Crystal & Space group & Case & expt. & Theory & Remark & Result \\
\hline
tetragonal SrZnAsF & No. 129 & - & - & r²SCAN & - & orientation-averaged dn/dp -3.86 10⁻³ per GPa; stress-optical constant C$_{max}$ 31.7 per TPa; maximum acousto-optic figure of merit M$_{2}$ for longitudinal waves 23.74 10⁻¹⁵ s³/kg \\
monoclinic As$_{2}$Se$_{3}$ & No. 12 & sheet, 1 layer & - & SevenNet-l3i5+D3(BJ) (machine-learned potential) & - & cleavage energy E$_{cl}$ 0.43 J m-2 \\
PbSe & Cmcm & sheet, 2 layers & - & rev-vdW-DF2 & - & cleavage energy E$_{cl}$ 0.44 J m-2 \\
B2AsSb & P-4m2 & +3.6% biaxial strain in the (001) plane, other dimensions held & - & GGA-PBEsol & - & average nearest-neighbor distance ⟨d$_{NN}$⟩ 2.193 angstrom; shortest B–X distance (X in the first shell) 2.166 angstrom; maximum distance from B to its first-shell neighbors 2.273 angstrom \\
orthorhombic LiReO$_{4}$ & No. 63 & - & LiReO4 (phase not stated): density 4.61 g/cm³ & r²SCAN+rVV10 & - & ρ 5.57 g/cm3; energy relative to the most stable decomposition products -135 meV atom⁻¹; cohesive energy (E$_{coh}$) 5.50 eV per atom \\
hexagonal YCuTe$_{2}$ & No. 186 & - & - & r²SCAN+rVV10 & - & ρ 6.09 g/cm3; energy relative to the most stable decomposition products 35 meV atom⁻¹; cohesive energy (E$_{coh}$) 4.41 eV per atom \\
hcp Mg & P63/mmc & - & highest zone-centre phonon 7.23 THz, or 241 cm⁻¹ (hcp, 290 K, Γ3+ mode, from force-constant fit to measured phonon data) & PET-OMAD-S (machine-learned potential) & without LO-TO splitting & highest Γ-point phonon frequency 251 cm-1 \\
tetragonal PdAg$_{5}$CdIn & No. 123 & - & - & PBEsol, quasi-harmonic to first order & - & orientationally averaged linear TEC α at T = 300 K (GGA-PBEsol) 18.1 ppm/°C; PBEsol Grüneisen parameter γ at 300 K 2.63; PBEsol thermal pressure coefficient at 300 K 6.25 MPa/K \\
tetragonal Hf$_{4}$NiP & No. 124 & - & - & r²SCAN & - & ρ 12.49 g/cm3; energy relative to the most stable decomposition products 64 meV atom⁻¹; cohesive energy (E$_{coh}$) 6.26 eV per atom; density of states at the Fermi energy 0.75 per eV per atom \\
MgSc$_{2}$Se$_{4}$ spinel & - & - & - & r²SCAN+rVV10 & without LO-TO splitting & highest Γ-point phonon frequency 303 cm-1 \\
triclinic Na$_{2}$RuVO$_{6}$ & No. 1 & - & - & r²SCAN & - & ρ 4.55 g/cm3; energy relative to the most stable decomposition products 77 meV atom⁻¹; cohesive energy (E$_{coh}$) 4.90 eV per atom \\
cubic InP & No. 216 & +2% biaxial strain in the (001) plane & unstrained InP (F-43m): hole mass 0.6 m_e (298 K, density-of-states) & SCAN & - & harmonic mean of the directional hole effective masses 0.105 m_0 \\
double perovskite Ca$_{2}$ScNbO$_{6}$ & - & - & - & r²SCAN, of the electrons alone, at long wavelengths & - & optical index n 2.130; optical birefringence 0.023 \\
Ba2Bi2O5 & C2/c & - & - & r²SCAN+rVV10 & - & formation energy -2.09 eV per atom \\
Cs2Cr2HCl5 & Cc & - & - & r²SCAN+U+rVV10 & - & formation energy -1.53 eV per atom \\
SrMn2AsF3 & I-4m2 & - & - & r²SCAN & - & mean atomic volume 16.5 A^3/atom \\